First-principles data

URu2Zn20 (space group Fd-3m)
functional: r2SCAN meta-GGA
magnetisation: 0.075 T
spin polarisation at Fermi level: 24 %

FeTi(PO4)2 (space group P21/m)
functional: r²SCAN+U
bulk over shear modulus: 1.23
longitudinal sound speed: 5.83 km/s
transverse sound speed: 3.64 km/s
mean sound speed: 4.01 km/s
Debye temperature: 523 K
minimum lattice thermal conductivity: 1.4 W/(m K)

C7H6N4Zn (space group C2/c)
functional: r²SCAN+rVV10
bulk over shear modulus: 3.55
longitudinal sound speed: 3.97 km/s
transverse sound speed: 1.80 km/s
mean sound speed: 2.03 km/s
Debye temperature: 266 K
minimum lattice thermal conductivity: 0.82 W/(m K)

KSr2InBr6 (space group R3), Te substituting for Br (site 1 of 2), 1 in 18
functional: CAM-B3LYP
calculated gap between filled and empty levels: 3.804 eV
net spin moment of the cell: 1 μB
largest spin moment on one atom: 0.277 μB